DFT results

HSE06 hybrid DFT run on Be2 Li1 Na1 Sb2 in P-3m1 finished: lowest zone-centre optic mode frequency (negative when imaginary) = 56.49 1/cm
HSE06 hybrid DFT run on Pb4 S1 Se2 Te1 in R3m finished: calculated widest band gap in the vicinity of the Fermi level = 0.900 eV, calculated energy of the lowest unoccupied state relative to the highest occupied state = 0.900 eV